First-principles data

* ilmenite CoMnO3: PBEsol (remark: not the ground state) volume of the unit cell (hexagonal axes, Z = 6) 279.4 Å³, volume per atom 9.313 Å³
* YScSe2 (R-3m, No. 166): PBEsol volume of the unit cell (hexagonal axes, Z = 3) 255.8 Å³, volume per atom 21.31 Å³
* ScInSb2Te6 (R3m, No. 160): LDA volume of the unit cell (hexagonal axes) 905.7 Å³, number of atoms in the cell 30
* B4NP3 (P3m1, No. 156): r2SCAN+rVV10 volume of the unit cell 82.02 Å³, number of formula units Z 1, volume per atom 10.25 Å³
* W6Ge2P (P-62m, No. 189): PBEsol volume of the unit cell (Z = 1) 132.4 Å³, volume per atom 14.71 Å³
* Pd3As (I-4, No. 82): HSE06 volume of the unit cell (32 atoms) 484.8 Å³
* WC-type ZrS (P-6m2): r2SCAN+rVV10 volume of the unit cell 35.52 Å³, number of formula units Z 1
* CaMgSi (F-43m, No. 216): TPSS volume of the unit cell 306.1 Å³, number of formula units Z 4
* cubic perovskite BaPaO3: r²SCAN volume of the unit cell 90.52 Å³, number of formula units Z 1
* CsCaInS3 (Cmcm, No. 63): vdW-DF3-opt2 volume of the unit cell (24 atoms) 699.4 Å³
* SrLa2MnO6 (P63/mmc, No. 194): r2SCAN+U volume of the unit cell (20 atoms) 327.8 Å³, volume per atom 16.39 Å³
* GdGa2AlO6 (Cm, No. 8): PBEsol volume of the unit cell 237.4 Å³, number of atoms in the cell 20
* Zr3NbRu4 (Pmmm, No. 47): r²SCAN volume of the unit cell 135.0 Å³, number of atoms in the cell 8
* ordered Sr0.5Ca0.5 (P4/mmm, No. 123): PET-OMat-S (machine-learned potential) volume of the unit cell (2 atoms) 96.36 Å³
* YSc4N5 (C2/m, No. 12): PET-OMat-S+D3(BJ) (machine-learned potential) volume of the unit cell (20 atoms) 237.4 Å³, volume per atom 11.87 Å³
* BaSrInNbO6 (F-43m, No. 216): r²SCAN volume of the unit cell (40 atoms) 560.0 Å³